Simulation summary

We ran r2SCAN+rVV10 on rhombohedral Cs3KCdCl6 (R-3c) and found that its energy above hull is 0.0 meV/atom, its cohesive energy is 3.26 eV/atom and its density is 3.45 g/cm³. We ran r2SCAN+rVV10 on C5H13N3O3 (P-1) and found that its energy above hull is 253 meV/atom, its cohesive energy is 4.14 eV/atom and its density is 1.32 g/cm³. When monoclinic ZnAl2SiO6 (C2/c) is calculated with r2SCAN, the energy above hull is 102 meV/atom, the cohesive energy is 5.87 eV/atom and the density is 2.78 g/cm³. When Ba2OSe (Pnma) is calculated with r2SCAN+rVV10, the energy above hull is 143 meV/atom, the cohesive energy is 4.97 eV/atom and the density is 4.83 g/cm³. When rhombohedral Tl2ZrBr6 (R-3) is calculated with r2SCAN+rVV10, the energy above hull is 5 meV/atom, the cohesive energy is 3.53 eV/atom, the density is 5.69 g/cm³ and the formation energy with spin-orbit coupling is -1.314 eV/atom. We ran r2SCAN+rVV10 on orthorhombic Rb2HfSe3 (Cmcm) and found that its energy above hull is 0.0 meV/atom, its cohesive energy is 4.31 eV/atom, its density is 4.84 g/cm³ and its formation energy with spin-orbit coupling is -1.567 eV/atom. We ran r2SCAN on orthorhombic YBi2NpO8 (Cmmm) and found that its energy above hull is 94 meV/atom, its cohesive energy is 5.30 eV/atom, its density is 7.58 g/cm³ and its formation energy with spin-orbit coupling is -2.273 eV/atom. We ran r2SCAN+rVV10 on orthorhombic BaGdCuSe3 (Cmcm) and found that its energy above hull is 0.0 meV/atom, its cohesive energy is 4.96 eV/atom and its density is 6.38 g/cm³. We ran r2SCAN+rVV10 on triclinic C14H9Cu2N5S2 (P-1) and found that its energy above hull is 213 meV/atom, its cohesive energy is 5.20 eV/atom and its density is 2.13 g/cm³. When orthorhombic CsMg2P3O10 (Pbcn) is calculated with r2SCAN, the energy above hull is 0.0 meV/atom, the cohesive energy is 5.35 eV/atom and the density is 3.04 g/cm³. When cubic K4Mg3MnF12 (Im-3m) is calculated with r2SCAN+U, the energy above hull is 3 meV/atom and the density is 3.24 g/cm³. When Na2Zn2(C2O4)3·2H2O (P21/c) is calculated with r2SCAN+rVV10, the energy above hull is 71 meV/atom, the cohesive energy is 5.01 eV/atom and the density is 2.61 g/cm³. When tetragonal Sr2MnO3F (P4/nmm) is calculated with r2SCAN+U, the energy above hull is 27 meV/atom and the density is 5.11 g/cm³. When rhombohedral LaAc3Al4O12 (R-3m) is calculated with r2SCAN, the energy above hull is 4 meV/atom, the cohesive energy is 6.75 eV/atom, the density is 8.18 g/cm³ and the formation energy with spin-orbit coupling is -3.595 eV/atom. When triclinic Ag3Mn(PO4)2 (P-1) is calculated with r2SCAN+U, the energy above hull is 0.0 meV/atom and the density is 5.54 g/cm³. We ran r2SCAN+U on Tl2PuBr2Cl4 (C2/m) and found that its energy above hull is 39 meV/atom and its density is 5.41 g/cm³. When trigonal K3SrNi2F9 (P-3m1) is calculated with r2SCAN+U, the energy above hull is 58 meV/atom and the density is 3.58 g/cm³. We ran r2SCAN+rVV10 on orthorhombic Tl2U2Se5 (Cmce) and found that its energy above hull is 9 meV/atom, its cohesive energy is 4.54 eV/atom and its density is 8.51 g/cm³. When orthorhombic CsK2CuS2 (Pnnm) is calculated with r2SCAN+rVV10, the energy above hull is 4 meV/atom, the cohesive energy is 3.24 eV/atom and the density is 3.10 g/cm³. When rhombohedral BaRuF6 (R-3m) is calculated with r2SCAN, the energy above hull is 0.0 meV/atom, the cohesive energy is 4.62 eV/atom and the density is 5.01 g/cm³. When triclinic TlInGe2Br8 (P-1) is calculated with r2SCAN+rVV10, the energy above hull is 55 meV/atom, the cohesive energy is 2.82 eV/atom, the density is 4.83 g/cm³ and the formation energy with spin-orbit coupling is -0.717 eV/atom. When HoSeF (Pnma) is calculated with r2SCAN (remark: 4f levels left out), the energy above hull is 20 meV/atom and the density is 6.97 g/cm³. When monoclinic SrBiO2(NO3) (Cm) is calculated with r2SCAN, the energy above hull is 0.0 meV/atom, the cohesive energy is 4.38 eV/atom, the density is 5.41 g/cm³ and the formation energy with spin-orbit coupling is -1.449 eV/atom. When orthorhombic RaPdF4 (Cmc21) is calculated with r2SCAN, the energy above hull is 0.0 meV/atom, the cohesive energy is 4.28 eV/atom, the density is 6.67 g/cm³ and the formation energy with spin-orbit coupling is -2.768 eV/atom.